Calculated properties

Crystal	Symmetry	Method	Remark	Result
CeScSi	I4/mmm, #139	r2SCAN+rVV10	-	crystallographic density D_x 4.83 g/cm³; energy above the convex hull of competing phases 22 meV/atom; cohesive energy 5.10 eV/atom; total density of states (TDOS) at E_F 1.10 per eV per atom
La2Co3NiSi4	P-4m2, #115	r²SCAN	-	B_0 116 GPa
V2O5(001) covered by Al3Sc(111)	-	r2SCAN+rVV10	the interface didn't stay intact; this method failed its lab check	ideal work of separation 2.58 J/m²; W_ad (capped at 2γ_metal) 2.58 J/m²; θ_c 44 °
BiInGa2S6	C2/c, #15	r²SCAN	-	electron effective mass 0.80 m₀
CuGaTe2(103) on top of AgAlSe2(103)	-	r2SCAN+rVV10 with dielectric-dependent hybrid r2SCAN band edges	not checked against measurements	valence band discontinuity ΔE_v (positive if higher in CuGaTe2) 1.51 eV; conduction band discontinuity ΔE_c (positive if higher in CuGaTe2) -0.14 eV
CaWF5	C2/c	HSE	-	calculated minimum direct band gap 3.31 eV
La3(TeO6)(BO3)	P63, #173	r²SCAN	-	electron effective mass 1.50 m₀
Nb3ICl7	P3m1, #156	r2SCAN+rVV10	-	constant-volume specific heat (Cv, 298 K) 0.384 J/(g K)